r2SCAN+rVV10 predicts that ordered Hg0.25Cd0.75Te (P-4m2) has an isochoric heat capacity (50 K) of 27.6 J/(mol K), an isochoric heat capacity (100 K) of 41.4 J/(mol K), an isochoric heat capacity (200 K) of 47.4 J/(mol K), an isochoric heat capacity (298 K) of 48.8 J/(mol K), an isochoric heat capacity (600 K) of 49.6 J/(mol K) and an isochoric heat capacity (1000 K) of 49.8 J/(mol K).

r2SCAN meta-GGA predicts that PdZrSi (Pnma) has an isochoric heat capacity (50 K) of 14.4 J/(mol K), an isochoric heat capacity (100 K) of 39.0 J/(mol K), an isochoric heat capacity (200 K) of 60.9 J/(mol K), an isochoric heat capacity (298 K) of 67.8 J/(mol K), an isochoric heat capacity (600 K) of 72.9 J/(mol K) and an isochoric heat capacity (1000 K) of 74.1 J/(mol K).

r2SCAN meta-GGA gives CsCl-type RhMn an isochoric heat capacity (50 K) of 12.2 J/(mol K), an isochoric heat capacity (100 K) of 30.4 J/(mol K), an isochoric heat capacity (200 K) of 43.4 J/(mol K), an isochoric heat capacity (298 K) of 46.8 J/(mol K), an isochoric heat capacity (600 K) of 49.0 J/(mol K) and an isochoric heat capacity (1000 K) of 49.6 J/(mol K).

r2SCAN+U gives MnNiO2F2 (P2/c) an isochoric heat capacity (50 K) of 9.0 J/(mol K), an isochoric heat capacity (100 K) of 39.0 J/(mol K), an isochoric heat capacity (200 K) of 88.2 J/(mol K), an isochoric heat capacity (298 K) of 113.4 J/(mol K), an isochoric heat capacity (600 K) of 138.6 J/(mol K) and an isochoric heat capacity (1000 K) of 145.2 J/(mol K).

r2SCAN meta-GGA gives Al2SrSi2 (P-3m1) an isochoric heat capacity (50 K) of 21.5 J/(mol K), an isochoric heat capacity (100 K) of 58.0 J/(mol K), an isochoric heat capacity (200 K) of 97.0 J/(mol K), an isochoric heat capacity (298 K) of 110.5 J/(mol K), an isochoric heat capacity (600 K) of 121.0 J/(mol K) and an isochoric heat capacity (1000 K) of 123.5 J/(mol K).

r2SCAN meta-GGA gives cadmium carbodiimide (CdCN2) (R-3m) an isochoric heat capacity (50 K) of 15.6 J/(mol K), an isochoric heat capacity (100 K) of 36.4 J/(mol K), an isochoric heat capacity (200 K) of 58.4 J/(mol K), an isochoric heat capacity (298 K) of 69.2 J/(mol K), an isochoric heat capacity (600 K) of 84.0 J/(mol K) and an isochoric heat capacity (1000 K) of 92.0 J/(mol K).

r2SCAN+U gives BaMn3P4O14 (P2_1/c) an isochoric heat capacity (50 K) of 62 J/(mol K), an isochoric heat capacity (100 K) of 165 J/(mol K), an isochoric heat capacity (200 K) of 293 J/(mol K), an isochoric heat capacity (298 K) of 367 J/(mol K), an isochoric heat capacity (600 K) of 477 J/(mol K) and an isochoric heat capacity (1000 K) of 519 J/(mol K).

r2SCAN meta-GGA predicts that GaCuBa2S4 (P2_1/m) has an isochoric heat capacity (50 K) of 72.0 J/(mol K), an isochoric heat capacity (100 K) of 130.4 J/(mol K), an isochoric heat capacity (200 K) of 173.6 J/(mol K), an isochoric heat capacity (298 K) of 187.2 J/(mol K), an isochoric heat capacity (600 K) of 196.0 J/(mol K) and an isochoric heat capacity (1000 K) of 198.4 J/(mol K).

r2SCAN meta-GGA predicts that alpha-sodium vanadium trioxide (NaVO3) has an isochoric heat capacity (50 K) of 19.0 J/(mol K), an isochoric heat capacity (100 K) of 47.0 J/(mol K), an isochoric heat capacity (200 K) of 78.5 J/(mol K), an isochoric heat capacity (298 K) of 94.0 J/(mol K), an isochoric heat capacity (600 K) of 113.5 J/(mol K) and an isochoric heat capacity (1000 K) of 120.0 J/(mol K). When it is measured, the heat capacity is 97.57 J/(mol K) (298 K).

r2SCAN meta-GGA gives NaGdRe4O16·4H2O (P-4n2) an isochoric heat capacity (50 K) of 156 J/(mol K), an isochoric heat capacity (100 K) of 289 J/(mol K), an isochoric heat capacity (200 K) of 456 J/(mol K), an isochoric heat capacity (298 K) of 551 J/(mol K), an isochoric heat capacity (600 K) of 687 J/(mol K) and an isochoric heat capacity (1000 K) of 751 J/(mol K).

r2SCAN meta-GGA gives Sr7H12Cl2 (P-6) an isochoric heat capacity (50 K) of 92 J/(mol K), an isochoric heat capacity (100 K) of 174 J/(mol K), an isochoric heat capacity (200 K) of 244 J/(mol K), an isochoric heat capacity (298 K) of 313 J/(mol K), an isochoric heat capacity (600 K) of 439 J/(mol K) and an isochoric heat capacity (1000 K) of 489 J/(mol K).

r2SCAN meta-GGA gives DyLiO2 (Pnma) an isochoric heat capacity (50 K) of 11.6 J/(mol K), an isochoric heat capacity (100 K) of 30.4 J/(mol K), an isochoric heat capacity (200 K) of 62.4 J/(mol K), an isochoric heat capacity (298 K) of 78.4 J/(mol K), an isochoric heat capacity (600 K) of 93.6 J/(mol K) and an isochoric heat capacity (1000 K) of 97.2 J/(mol K).

r2SCAN+rVV10 gives InTeBr (P21/c) an isochoric heat capacity (50 K) of 41.1 J/(mol K), an isochoric heat capacity (100 K) of 60.3 J/(mol K), an isochoric heat capacity (200 K) of 70.5 J/(mol K), an isochoric heat capacity (298 K) of 72.6 J/(mol K), an isochoric heat capacity (600 K) of 74.4 J/(mol K) and an isochoric heat capacity (1000 K) of 74.7 J/(mol K).

r2SCAN meta-GGA gives FeScC2 (P4/nmm) an isochoric heat capacity (50 K) of 5.6 J/(mol K), an isochoric heat capacity (100 K) of 25.6 J/(mol K), an isochoric heat capacity (200 K) of 58.4 J/(mol K), an isochoric heat capacity (298 K) of 74.0 J/(mol K), an isochoric heat capacity (600 K) of 90.4 J/(mol K) and an isochoric heat capacity (1000 K) of 96.0 J/(mol K).

r2SCAN meta-GGA predicts that L12 ScIr3 (Pm-3m) has an isochoric heat capacity (50 K) of 34.4 J/(mol K), an isochoric heat capacity (100 K) of 68.8 J/(mol K), an isochoric heat capacity (200 K) of 89.6 J/(mol K), an isochoric heat capacity (298 K) of 94.8 J/(mol K), an isochoric heat capacity (600 K) of 98.4 J/(mol K) and an isochoric heat capacity (1000 K) of 99.2 J/(mol K).

r2SCAN+rVV10 gives stannic selenide (SnSe2) (Fd-3m) an isochoric heat capacity (50 K) of 27.3 J/(mol K), an isochoric heat capacity (100 K) of 53.7 J/(mol K), an isochoric heat capacity (200 K) of 68.4 J/(mol K), an isochoric heat capacity (298 K) of 71.7 J/(mol K), an isochoric heat capacity (600 K) of 74.1 J/(mol K) and an isochoric heat capacity (1000 K) of 74.7 J/(mol K). Experimentally, SnSe2 (P-3m1) has a heat capacity of 76.7 J/(mol K) (298.15 K).

r2SCAN+U gives Fe4Cu3PrO12 (Im-3) an isochoric heat capacity (50 K) of 36 J/(mol K), an isochoric heat capacity (100 K) of 134 J/(mol K), an isochoric heat capacity (200 K) of 296 J/(mol K), an isochoric heat capacity (298 K) of 382 J/(mol K), an isochoric heat capacity (600 K) of 464 J/(mol K) and an isochoric heat capacity (1000 K) of 486 J/(mol K).

r2SCAN+rVV10 predicts that Tl3KRb2Cl6 (C2/m) has an isochoric heat capacity (50 K) of 179 J/(mol K), an isochoric heat capacity (100 K) of 256 J/(mol K), an isochoric heat capacity (200 K) of 287 J/(mol K), an isochoric heat capacity (298 K) of 294 J/(mol K), an isochoric heat capacity (600 K) of 298 J/(mol K) and an isochoric heat capacity (1000 K) of 299 J/(mol K).

r2SCAN meta-GGA gives Ba2Sb2O5 (P2_1/c) an isochoric heat capacity (50 K) of 62.1 J/(mol K), an isochoric heat capacity (100 K) of 117.0 J/(mol K), an isochoric heat capacity (200 K) of 169.2 J/(mol K), an isochoric heat capacity (298 K) of 192.6 J/(mol K), an isochoric heat capacity (600 K) of 215.1 J/(mol K) and an isochoric heat capacity (1000 K) of 220.5 J/(mol K).

r2SCAN meta-GGA gives PdMgBi2O6 (P2_1/c) an isochoric heat capacity (50 K) of 38 J/(mol K), an isochoric heat capacity (100 K) of 88 J/(mol K), an isochoric heat capacity (200 K) of 164 J/(mol K), an isochoric heat capacity (298 K) of 201 J/(mol K), an isochoric heat capacity (600 K) of 235 J/(mol K) and an isochoric heat capacity (1000 K) of 244 J/(mol K).

r2SCAN+rVV10 predicts that C5H4CuN3O (Pnma) has an isochoric heat capacity (50 K) of 42 J/(mol K), an isochoric heat capacity (100 K) of 80 J/(mol K), an isochoric heat capacity (200 K) of 123 J/(mol K), an isochoric heat capacity (298 K) of 157 J/(mol K), an isochoric heat capacity (600 K) of 235 J/(mol K) and an isochoric heat capacity (1000 K) of 286 J/(mol K).

r2SCAN meta-GGA predicts that CoW2B2 (Immm) has an isochoric heat capacity (50 K) of 13.5 J/(mol K), an isochoric heat capacity (100 K) of 43.5 J/(mol K), an isochoric heat capacity (200 K) of 78.5 J/(mol K), an isochoric heat capacity (298 K) of 97.0 J/(mol K), an isochoric heat capacity (600 K) of 116.0 J/(mol K) and an isochoric heat capacity (1000 K) of 121.5 J/(mol K).

r2SCAN meta-GGA gives Y4O4S3 (Amm2) an isochoric heat capacity (50 K) of 37 J/(mol K), an isochoric heat capacity (100 K) of 108 J/(mol K), an isochoric heat capacity (200 K) of 194 J/(mol K), an isochoric heat capacity (298 K) of 230 J/(mol K), an isochoric heat capacity (600 K) of 262 J/(mol K) and an isochoric heat capacity (1000 K) of 270 J/(mol K).

r2SCAN+rVV10 gives Mn2TeS6 (C2/m) an isochoric heat capacity (50 K) of 38.7 J/(mol K), an isochoric heat capacity (100 K) of 108.0 J/(mol K), an isochoric heat capacity (200 K) of 180.0 J/(mol K), an isochoric heat capacity (298 K) of 202.5 J/(mol K), an isochoric heat capacity (600 K) of 218.7 J/(mol K) and an isochoric heat capacity (1000 K) of 222.3 J/(mol K).